Calculated properties

Compound & Space group & Case & Functional & Remark & Result \\
\hline
BaFeSi4O10 & P21212 & (001) surface, ending in Ba over 2 O, from the bulk band edges & r2SCAN+U & - & surface ionization potential (IP) 3.32 eV \\
NaBa$_{2}$ReO$_{6}$ & Fm$\bar{3}$m & (111) surface plane, half a plane of Na termination above Ba, from the bulk band edges & r²SCAN & - & surface ionization potential (IP) 3.99 eV \\
SnGeBi4Te8 & - & sheet & r²SCAN & - & ionization potential (IP) 5.11 eV \\
Heusler Ru$_{2}$CrGe & - & (111) surface plane, Ru termination above Cr, from the bulk band edges & HSE06 & - & surface ionization potential (IP) 3.91 eV \\
MgPb2SnSe4 & C2/m & (010) surface, 10.4 Å film & HSE06 & - & surface ionization potential (IP) 4.67 eV \\
cadmium(II) sulfate & Cmcm & (112) surface plane, O termination above O and O, from the bulk band edges & HSE06 & - & surface ionization potential (IP) 9.06 eV \\
CsTmCdTe$_{3}$ & Cmcm & (021) surface plane, half a plane of Tm termination above Te, from the bulk band edges & HSE06 & 4f levels left out & surface ionization potential (IP) 4.26 eV \\
YSc$_{3}$(BO$_{3}$)$_{4}$ & P$\bar{1}$ & (1$\bar{1}$2) surface plane, 3 O termination above O, from the bulk band edges & HSE06 & - & surface ionization potential (IP) 8.12 eV \\
GaAl$_{3}$N$_{4}$ & P$\bar{4}$3m & (210) surface plane, half a plane of Al termination above half a plane of N, Al (out of GaAl) and 2 N, from the bulk band edges & r²SCAN & - & surface ionization potential (IP) 5.04 eV \\
NaSr4B3N6 & Im-3m & (100) surface & r²SCAN & - & surface ionization potential (IP) 1.77 eV \\
InAl$_{2}$P$_{2}$As & Cm & (010) surface plane, 8.0 Å thin film & HSEsol & - & surface ionization potential (IP) 6.02 eV \\
Cs$_{2}$MgCl$_{4}$ & Pnma & (001) surface plane, Cs termination above 2 Cl, from the bulk band edges & HSE06 & - & surface ionization potential (IP) 7.33 eV \\
Fr$_{3}$As & P6$_{3}$/mmc & (0001) surface plane, 5.7 Å thin film & r²SCAN & - & surface ionization potential (IP) 1.76 eV \\
BaSb2F12 & P-1 & (1-11) surface, ending in F over F and F, from the bulk band edges & r2SCAN+rVV10 & - & surface ionization potential (IP) 10.56 eV \\
rutile GeO2 & P42/mnm & (100) surface, ending in O over Ge, from the bulk band edges & HSE06 & - & surface ionization potential (IP) 9.57 eV \\
hafnium oxysulfide & P2$_{1}$3 & (110) surface plane, S termination above HfOS, from the bulk band edges & r²SCAN & - & surface ionization potential (IP) 6.78 eV \\
LiAuH$_{2}$ & R$\bar{3}$m & (11$\bar{2}$0) surface plane, 11.0 Å thin film & HSE12 & - & surface ionization potential (IP) 5.38 eV \\
SRO & Cm & (110) surface plane, Sr termination above O and 2 O, from the bulk band edges & r²SCAN & - & surface ionization potential (IP) 3.75 eV \\
CuBiO$_{2}$ & C2/m & (010) surface plane, 9.0 Å thin film & r²SCAN & - & surface ionization potential (IP) 4.15 eV \\
mercury(II) tungstate & C2/c & (110) surface plane, half a plane of Hg termination above O, from the bulk band edges & HSE06 & - & surface ionization potential (IP) 7.96 eV \\
Hg2Zn3Se3Te2 & R3m & (11-20) surface, 8.5 Å film & HSE12 & - & surface ionization potential (IP) 5.97 eV \\
Cu$_{2}$SiTe$_{3}$ & Cmc2$_{1}$ & (100) surface plane & r²SCAN & - & surface ionization potential (IP) 4.56 eV \\
LaY$_{3}$O$_{6}$ & Ia$\bar{3}$ & (110) surface plane, O termination above YO, O and 2 La, from the bulk band edges & r²SCAN & - & surface ionization potential (IP) 4.59 eV \\
BeWO(PO$_{4}$)$_{2}$ & P2/c & (110) surface plane & r²SCAN & - & surface ionization potential (IP) 8.84 eV \\